{"compound": "cubic CdHe₂TiF₆", "space_group": "Fm-3m", "method": "SevenNet-l3i5 (machine-learned potential)", "volume of the unit cell (Z = 4) [Å³]": 562.5}
{"compound": "orthorhombic Ni₂RhFe", "space_group": "Pmm2", "method": "MACE-MPA-0 (machine-learned potential)", "volume of the unit cell [Å³]": 97.47, "number of formula units Z": 2}
{"compound": "cubic ZnSr₂SeO₆", "space_group": "Fm-3m", "method": "BLYP+D3(BJ)", "volume of the unit cell (40 atoms) [Å³]": 491.9}
{"compound": "Cd2V2O7", "space_group": "C2/m", "method": "r2SCAN", "volume of the unit cell [Å³]": 309.3, "number of formula units Z": 2}
{"compound": "Al4SeS3", "space_group": "P3m1", "method": "PBE+D3(BJ)", "volume of the unit cell [Å³]": 177.3, "number of formula units Z": 1}
{"compound": "rhombohedral BiNi₂InSb₂", "space_group": "R3m", "method": "PET-OMat-S (machine-learned potential)", "volume of the unit cell (hexagonal axes) [Å³]": 398.7, "number of formula units Z": 3}
{"compound": "tetragonal K₄RbCsO₂Cl₂", "space_group": "P4/m", "method": "PBEsol", "volume of the unit cell [Å³]": 283.9, "number of formula units Z": 1}
{"compound": "TlCa2Mo2ReO12", "space_group": "I41/a", "method": "r2SCAN", "volume of the unit cell [Å³]": 1031, "number of formula units Z": 4, "volume per atom [Å³]": 14.32}
{"compound": "Hf2Se3", "space_group": "P21/m", "method": "PET-MAD-S 1.6 (machine-learned potential)", "volume of the unit cell [Å³]": 227.8, "number of atoms in the cell": 10}
{"compound": "monoclinic CdZn₇Hg₂S₄Se₆", "space_group": "Cm", "method": "PBEsol", "volume of the unit cell [Å³]": 915.5, "number of atoms in the cell": 40, "volume per atom [Å³]": 22.89}
{"compound": "cubic perovskite lead hafnate", "method": "WC", "volume of the unit cell [Å³]": 69.71, "number of formula units Z": 1}
{"compound": "Mg5FeNi2O8", "space_group": "P4/mmm", "method": "MACE-MPA-0 (machine-learned potential)", "remark": "not the ground state", "volume of the unit cell (Z = 1) [Å³]": 157.4, "volume per atom [Å³]": 9.839}
{"compound": "tetragonal PdSrGe₃", "space_group": "I4mm", "method": "r2SCAN", "volume of the unit cell (10 atoms) [Å³]": 207.7}
{"compound": "orthorhombic zinc tin phosphide (ZnSnP₂)", "space_group": "Fdd2", "method": "MACE-MPA-0+D3(BJ) (machine-learned potential)", "volume of the unit cell [Å³]": 723.0, "number of formula units Z": 8, "volume per atom [Å³]": 22.59}
{"compound": "tetragonal Co₃ZrSc₂", "space_group": "P4/mmm", "method": "r²SCAN+rVV10", "volume of the unit cell (Z = 1) [Å³]": 94.26}
{"compound": "hexagonal YSc₃N₂", "space_group": "P6₃/mmc", "method": "PBEsol", "volume of the unit cell [Å³]": 196.4, "number of formula units Z": 2}
{"compound": "orthorhombic InAuMgCa", "space_group": "Cmc2₁", "method": "PET-OMAD-S (machine-learned potential)", "volume of the unit cell [Å³]": 366.0, "number of atoms in the cell": 16}
{"compound": "GaAlN2", "space_group": "Pmmn", "method": "PET-OMat-S+D3(BJ) (machine-learned potential)", "volume of the unit cell [Å³]": 70.78, "number of formula units Z": 2, "volume per atom [Å³]": 8.848}
{"compound": "V2Cr3Si", "space_group": "P-1", "method": "r2SCAN", "volume of the unit cell (Z = 13) [Å³]": 976.6}
{"compound": "monoclinic PuScTl₂Se₄", "space_group": "P2/m", "method": "r²SCAN+rVV10", "volume of the unit cell [Å³]": 222.0, "number of formula units Z": 1, "volume per atom [Å³]": 27.75}
{"compound": "InGa5P3Sb3", "space_group": "P3m1", "method": "GAM", "volume of the unit cell [Å³]": 323.7, "number of atoms in the cell": 12, "volume per atom [Å³]": 26.98}
{"compound": "Mg2Pb", "space_group": "Fm-3m", "method": "LDA", "volume of the unit cell [Å³]": 306.0, "number of atoms in the cell": 12}
{"compound": "zinc blende magnesium sulfide", "method": "r²SCAN+rVV10", "volume of the unit cell (8 atoms) [Å³]": 180.1}
{"compound": "BaCaZnBi2", "space_group": "Cmc21", "method": "PET-OMat-S (machine-learned potential)", "volume of the unit cell [Å³]": 681.3, "number of atoms in the cell": 20}
{"compound": "orthorhombic Pt₂Rh₃Fe₂", "space_group": "Cmmm", "method": "r2SCAN", "volume of the unit cell [Å³]": 196.8, "number of atoms in the cell": 14}
{"compound": "TaNbC2", "space_group": "Pm", "method": "MACE-MPA-0 (machine-learned potential)", "volume of the unit cell [Å³]": 147.4, "number of formula units Z": 3}
{"compound": "AgGa2S3I", "space_group": "Cm", "method": "r2SCAN", "volume of the unit cell [Å³]": 345.6, "number of formula units Z": 2, "volume per atom [Å³]": 24.69}
{"compound": "orthorhombic Ca₄NPSe", "space_group": "Cmcm", "method": "PBEsol", "volume of the unit cell (28 atoms) [Å³]": 620.5, "volume per atom [Å³]": 22.16}
{"compound": "1T-vanadium diselenide", "method": "revPBE+D3", "volume of the unit cell [Å³]": 53.67, "number of formula units Z": 1, "volume per atom [Å³]": 17.89}
{"compound": "YCu3AgZn2", "space_group": "Fmm2", "method": "r²SCAN+rVV10", "volume of the unit cell (Z = 4) [Å³]": 423.8}
{"compound": "orthorhombic NiNbB₂", "space_group": "Pnma", "method": "r2SCAN", "volume of the unit cell [Å³]": 153.0, "number of formula units Z": 4}
{"compound": "monoclinic TlKRb₂I₄", "space_group": "P2/m", "method": "SevenNet-0+D3(BJ) (machine-learned potential)", "volume of the unit cell [Å³]": 366.7, "number of formula units Z": 1, "volume per atom [Å³]": 45.84}